{"formula": "monoclinic Nd2NF3", "sg": "No. 12", "xc": "DFT-r2SCAN", "electron density of states mass [m_e]": 5.0, "effective density of conduction states at 300 K [per cm³]": 2.8e+20, "distance to the next conduction band [eV]": 0.46, "hole mass [m_e]": 2.2, "hole density of states mass [m_e]": 6.2, "effective density of valence states at 300 K [per cm³]": 3.9e+20}
{"formula": "rhombohedral Cs2AgPu3O12", "sg": "No. 166", "xc": "DFT-r2SCAN", "electron density of states mass [m_e]": 3.2, "effective density of conduction states at 300 K [per cm³]": 1.4e+20, "distance to the next conduction band of its spin [eV]": 0.19, "distance to the conduction bottom of the other spin [eV]": 0.04, "hole mass [m_e]": 9.6, "hole density of states mass [m_e]": 8.3}
{"formula": "cubic Sr2CrVO6", "sg": "No. 225", "xc": "r²SCAN+U", "electron density of states mass [m_e]": 2.2, "effective density of conduction states at 300 K [per cm³]": 8.4e+19, "distance to the next conduction band of its spin [eV]": 0.42, "hole mass [m_e]": 2.5, "hole density of states mass [m_e]": 4.1, "effective density of valence states at 300 K [per cm³]": 2.1e+20}
{"formula": "orthorhombic BaHgSnS4", "sg": "No. 34", "xc": "r²SCAN+rVV10", "electron density of states mass [m_e]": 0.41, "effective density of conduction states at 300 K [per cm³]": 6.6e+18, "distance to the next conduction band [eV]": 0.17, "hole mass [m_e]": 1.9, "hole density of states mass [m_e]": 2.2, "effective density of valence states at 300 K [per cm³]": 8.4e+19}
{"formula": "triclinic BaCa2OsO6(O2)", "sg": "No. 2", "xc": "DFT-r2SCAN", "electron density of states mass [m_e]": 1.3, "effective density of conduction states at 300 K [per cm³]": 3.8e+19, "distance to the next conduction band [eV]": 0.34, "hole mass [m_e]": 2.1, "hole density of states mass [m_e]": 3.6, "effective density of valence states at 300 K [per cm³]": 1.7e+20}
{"formula": "tetragonal MgFeAlO4", "sg": "No. 91", "xc": "r²SCAN+U", "electron density of states mass [m_e]": 8.2, "effective density of conduction states at 300 K [per cm³]": 5.9e+20, "distance to the next conduction band of its spin [eV]": 0.08, "hole mass [m_e]": 6.6, "hole density of states mass [m_e]": 12, "effective density of valence states at 300 K [per cm³]": 1.1e+21}
{"formula": "Mg(NH3)2Br2", "sg": "Pnma", "xc": "r²SCAN+rVV10", "electron density of states mass [m_e]": 0.35, "effective density of conduction states at 300 K [per cm³]": 5.3e+18, "distance to the next conduction band [eV]": 1.25, "hole mass [m_e]": 1.7, "hole density of states mass [m_e]": 1.6, "effective density of valence states at 300 K [per cm³]": 5.1e+19}
{"formula": "orthorhombic Ba5Nb2O10", "sg": "No. 36", "xc": "DFT-r2SCAN", "electron density of states mass [m_e]": 1.2, "effective density of conduction states at 300 K [per cm³]": 3.2e+19, "distance to the next conduction band [eV]": 0.05, "hole mass [m_e]": 23, "hole density of states mass [m_e]": 18, "effective density of valence states at 300 K [per cm³]": 2e+21}
{"formula": "triclinic Al(NH3)3Cl3", "sg": "No. 2", "xc": "r²SCAN+rVV10", "electron density of states mass [m_e]": 0.41, "effective density of conduction states at 300 K [per cm³]": 6.7e+18, "distance to the next conduction band [eV]": 1.17, "hole mass [m_e]": 6.1, "hole density of states mass [m_e]": 6.5, "effective density of valence states at 300 K [per cm³]": 4.1e+20}
{"formula": "orthorhombic RbGdZnTe3", "sg": "No. 63", "xc": "r²SCAN+rVV10", "electron density of states mass [m_e]": 2.9, "effective density of conduction states at 300 K [per cm³]": 1.2e+20, "distance to the next conduction band of its spin [eV]": 0.00, "hole mass [m_e]": 0.51, "hole density of states mass [m_e]": 0.84, "effective density of valence states at 300 K [per cm³]": 1.9e+19}
{"formula": "triclinic C9H14AgN3O5", "sg": "No. 2", "xc": "r²SCAN+rVV10", "electron density of states mass [m_e]": 15, "effective density of conduction states at 300 K [per cm³]": 1.4e+21, "distance to the next conduction band [eV]": 0.08, "hole mass [m_e]": 2.5, "hole density of states mass [m_e]": 3.8, "effective density of valence states at 300 K [per cm³]": 1.9e+20}
{"formula": "rhombohedral Bi3SbTe6", "sg": "No. 166", "xc": "r²SCAN+rVV10", "electron density of states mass [m_e]": 0.20, "effective density of conduction states at 300 K [per cm³]": 2.2e+18, "distance to the next conduction band [eV]": 0.21, "hole mass [m_e]": 0.21, "hole density of states mass [m_e]": 0.21, "effective density of valence states at 300 K [per cm³]": 2.4e+18}
{"formula": "monoclinic DyFeGe2O7", "sg": "No. 12", "xc": "r²SCAN+U", "electron density of states mass [m_e]": 28, "effective density of conduction states at 300 K [per cm³]": 3.7e+21, "distance to the next conduction band of its spin [eV]": 0.00, "hole mass [m_e]": 12, "hole density of states mass [m_e]": 9.7, "effective density of valence states at 300 K [per cm³]": 7.6e+20}
{"formula": "monoclinic C12H8O2", "sg": "No. 14", "xc": "r²SCAN+rVV10", "electron density of states mass [m_e]": 6.0, "effective density of conduction states at 300 K [per cm³]": 3.7e+20, "distance to the next conduction band [eV]": 0.00, "hole mass [m_e]": 4.6, "hole density of states mass [m_e]": 8.2, "effective density of valence states at 300 K [per cm³]": 5.9e+20}
{"formula": "Rb2NpZrO6", "sg": "Fm-3m", "xc": "DFT-r2SCAN", "electron density of states mass [m_e]": 9.9, "effective density of conduction states at 300 K [per cm³]": 7.8e+20, "distance to the next conduction band of its spin [eV]": 0.00, "hole density of states mass [m_e]": 38, "effective density of valence states at 300 K [per cm³]": 5.8e+21, "distance to the next valence band of its spin [eV]": 0.40}
{"formula": "tetragonal PbIn2F4", "sg": "No. 139", "xc": "r²SCAN+rVV10", "electron density of states mass [m_e]": 0.63, "effective density of conduction states at 300 K [per cm³]": 1.3e+19, "distance to the next conduction band [eV]": 0.25, "hole mass [m_e]": 1.6, "hole density of states mass [m_e]": 2.6, "effective density of valence states at 300 K [per cm³]": 1.1e+20}